Simulation summary

According to r2SCAN+rVV10, LiCu3Tc2O6 [P-1, No. 2] has a net moment of 0.00 μB/formula unit.
At the r2SCAN+U level, ScTaV2O6 [R3, No. 146] shows a net moment of 0.00 μB/formula unit.
According to DFT (r2SCAN), MnSbO2I [P21/m, No. 11] (remark: not the ground state) has a net moment of 5.0 μB/formula unit.
At the hybrid DFT (HSE06) level, FeNi5 [P4/mmm, No. 123] (remark: another spin order may be lower) shows a net moment of 6.92 μB/formula unit.
At the DFT (r2SCAN) level, InHf3S6 [P-31m, No. 162] shows a net moment of 0.00 μB/formula unit.
According to DFT (PBE), Hf3Co3Ni [R-3, No. 148] (remark: another spin order may be lower) has a net moment of 0.7 μB/formula unit.
According to DFT (PBEsol), BaAu3Bi3 [Pmmn, No. 59] has a net moment of 0.00 μB/formula unit.
At the r2SCAN+rVV10 level, Sr3SnS4 [R3m] shows a net moment of 0.00 μB/formula unit.
According to HSE06+D3, BiBr2Cl [C2/m, No. 12] has a net moment of 0.00 μB/formula unit.
According to DFT (r2SCAN), Eu2VO4(CO3) [P-1, No. 2] has a net moment of 13.00 μB/formula unit.
According to DFT (r2SCAN), BaEu4Sc [P4/mmm] (remark: another spin order may be lower) has a net moment of 31.16 μB/formula unit.
According to optB88-vdW, Co3Pb2S2 [R-3m, No. 166] (remark: another spin order may be lower) has a net moment of 1.00 μB/formula unit.
At the DFT (r2SCAN) level, LiBi2PtO6 [P21/c, No. 14] shows a net moment of 0.58 μB/formula unit.
At the DFT (r2SCAN) level, Ba2RuO6 [Cm, No. 8] shows a net moment of 3.02 μB/formula unit.
At the DFT (r2SCAN) level, Cd5OS4 [I-4m2, No. 119] shows a net moment of 0.00 μB/formula unit.
At the DFT (r2SCAN) level, CuZnGa [F-43m, No. 216] shows a net moment of 0.00 μB/formula unit.
According to DFT (r2SCAN), NaNi2O4 [P2/m, No. 10] has a net moment of 0.00 μB/formula unit.
According to DFT (r2SCAN), Tb2AgZn [P4/mmm, No. 123] (remark: 4f moments left out) has a net moment of 0.00 μB/formula unit.
At the DFT (r2SCAN) level, MgCoO2 [P3m1, No. 156] shows a net moment of 0.00 μB/formula unit.
At the DFT (r2SCAN) level, MgMnTe2 [P-4m2] (remark: not the ground state) shows a net moment of 5.0 μB/formula unit.
According to DFT (r2SCAN), MgCu3 [P63/mmc, No. 194] has a net moment of 0.00 μB/formula unit.
According to DFT (r2SCAN), Y2CoRu3 [R-3m] has a net moment of 0.82 μB/formula unit.
At the hybrid DFT (HSE06) level, KGeTaO5 [C2/c, No. 15] shows a net moment of 0.00 μB/formula unit.
At the DFT (r2SCAN) level, Pt10FeNi [P2/m, No. 10] (remark: not the ground state; doubtful) shows a net moment of 6.65 μB/formula unit.
At the DFT (r2SCAN) level, Ti3AlB4N2 [P63/mmc] shows a net moment of 0.00 μB/formula unit.
At the DFT (r2SCAN) level, Zr4Fe3Ru [P4/mmm, No. 123] shows a net moment of 0.00 μB/formula unit.
At the r2SCAN+rVV10 level, Cu2ZnSiTeSe3 [P1, No. 1] shows a net moment of 0.00 μB/formula unit.
At the DFT (r2SCAN) level, Ti2InBi [P4/nmm] shows a net moment of 0.00 μB/formula unit.
At the DFT (r2SCAN) level, Hf3ON [R3c, No. 161] shows a net moment of 0.00 μB/formula unit.
At the DFT (r2SCAN) level, Be2WMoN4 [Pmn21, No. 31] shows a net moment of 0.00 μB/formula unit.
According to DFT (r2SCAN), Ti2O3(SO4) [Fdd2] has a net moment of 0.00 μB/formula unit.
According to DFT (r2SCAN), SrIr3Cu2 [P6/mmm, No. 191] has a net moment of 0.00 μB/formula unit.